DFT results

When RhMnCa2O6 (space group P21/m) (evaluated at temperature T = 300 K) is calculated with r2SCAN+U, the median MFP of heat-carrying phonons is 31 nm, the median group velocity of heat-carrying phonons is 3.8 km s⁻¹ and the median phonon lifetime (heat-carrying modes) is 6.6 ps.
We ran r2SCAN and HSE06 on CsGd(CO3)2 (space group P-1) and found that its εs is 7.8.
We ran r²SCAN on Y2AuGe2 (space group P4/mbm) and found that its spectral reflectance R(λ) at 450 nm is 46 %, its spectral reflectance R(λ) at 550 nm is 50 %, its spectral reflectance R(λ) at 633 nm is 50 % and its spectral reflectance R(λ) at 650 nm is 49 %.
When AgTa (space group P4/nmm) (at the lattice parameters of TaPd) is calculated with HSEsol, the theoretical electronic band gap is 0.00 eV.